r²SCAN gives Rb3La2YO6 [C2/m] a mean Bader charge (Rb) of 0.80 e, a mean Bader charge (La) of 2.05 e, a mean Bader charge (Y) of 2.17 e and a mean Bader charge (O) of -1.45 e. r2SCAN with spin–orbit coupling predicts that In2S3 [Cm] has a valence spin splitting of 6 meV and a conduction spin splitting of 0.00 meV. r²SCAN predicts that Sc2InS4 [C2/m] has a calculated band gap of 2.0 eV. r2SCAN+U gives Li4Fe5Sb3O16 [Cm] a mean Bader basin volume (Li) of 3.1 Å³, a mean Bader basin volume (Fe) of 8.8 Å³, a mean Bader basin volume (Sb) of 9.1 Å³ and a mean Bader basin volume (O) of 14.1 Å³. r²SCAN predicts that SrCa3Hf4O12 [Pm] has an electron effective mass of 0.88 m_e. r²SCAN gives K4PbO4 [P-1] a field gradient Vzz (Pb) of -7.78 ×10²¹ V/m² and a field gradient's asymmetry (Pb) of 0.46. HSE06 predicts that Sr2CdSb2 [Cmc21] (-1% uniaxial strain along [001]) has a lowest optical phonon at the zone centre (negative if imaginary) of 52.33 cm⁻¹. r²SCAN predicts that Cu2Zn(SO3)2·2H2O [P2_1/c] has a quadrupole coupling size (Zn) of 15.3 MHz, a highest NQR line (Zn) of 4.45 MHz, a field gradient Vzz (S) of -15.0 ×10²¹ V/m², a field gradient's asymmetry (S) of 0.04, a quadrupole coupling size (S) of 25.2 MHz and a highest NQR line (S) of 12.6 MHz. r²SCAN gives Na4U3HfN8 [R-3m] a distance to the next valence band of its spin of 0.00 eV. r²SCAN gives La3Y4Ag [P4/mmm] a permittivity at 633 nm (ε1) of -5.0 and a permittivity at 633 nm (ε2) of 20. revTPSS predicts that YCuS2 [R-3m] has a hole mass (harmonic mean over directions) of 0.633 m_e. r²SCAN gives Ag2NiCr2Se6 [C2/m] a states at the Fermi level of 0.14 per eV per atom. r2SCAN with spin–orbit coupling gives ThAu2Si2 [I4/mmm] (remark: The undoped crystal's own electrons and holes change the coefficient by 10 μV/K or more up to 10²¹ per cm³ at 300 K, up to 10²¹ at 600 K and up to 10²¹ at 900 K, and the second set's often at heavier doping and lower temperature too. Those values, of which some even have their sign reversed, hang on the overlap, and on giving electrons and holes the same relaxation time. r2SCAN can close a real gap) a undoped carriers of each sign (300 K) of 2.4e+21 per cm³, a undoped carriers of each sign (600 K) of 2.5e+21 per cm³ and a undoped carriers of each sign (900 K) of 2.5e+21 per cm³. r²SCAN predicts that LaAuSn [P63mc] has a plasma frequency of 0.88 eV, a rms Fermi velocity of 2.73 ×10⁵ m/s, a resistivity times mean free path of 271 ×10⁻¹⁶ Ω m², a lowest plasma frequency of 0.57 eV, a highest plasma frequency of 1.00 eV and a resistivity times mean free path along best axis of 229 ×10⁻¹⁶ Ω m². SevenNet-l3i5 (machine-learned potential) gives Ti4Co2AuIn4 [P2/m] a bulk modulus of 98 GPa. LDA predicts that a neutral native germanium interstitial (Ge_i) in SnGeO2 [P4/nmm] (32-atom cell, from the pure elements) (remark: doubtful: it includes the strain energy of another functional's geometry) has a formation energy of 3.2 eV. r²SCAN predicts that BaMg2NiGa [P4/mmm] has a shear modulus of 33.3 GPa, a Young's modulus of 80.9 GPa, a Poisson ratio of 0.22, a density of 4.43 g/cm³, a hydrostatic bulk modulus of 47.1 GPa and a universal anisotropy index of 1.2. PBEsol with spin–orbit coupling predicts that HfPdGa [P-62c] has a superconducting temperature at other mu star (0.10) of 1.1 K and a superconducting temperature at other mu star (0.16) of 0.33 K. LDA predicts that a 2D form of MgGeF4 [P1] (2 layers) has a surface ionization energy of 6.9 eV. r2SCAN+U+rVV10 predicts that Tl2NiCl2F2 [C2/m] has a sizes of spin moments (with spin-orbit coupling, Ni) of 1.67 μB. r2SCAN+rVV10 predicts that Pm-3m RuAl(100) on F-43m CdTe(100) has a shortest distance across of 2.54 Å and an interface dipole of 0.53 eV. r²SCAN predicts that CaIn2S3O [Cm] (on the lattice of CaBi2S3O) has a lowest optical phonon at the zone centre (negative if imaginary) of -74.04 cm⁻¹. r2SCAN+rVV10 gives Hg(ClO4)2·6H2O [P-3m1] a mean Bader charge (Hg) of 1.28 e, a mean Bader charge (H) of 0.62 e, a mean Bader charge (Cl) of 3.32 e and a mean Bader charge (O) of -1.10 e. HSE06 predicts that RbTlGeOS2 [C2/m] has a calculated band gap of 3.3 eV.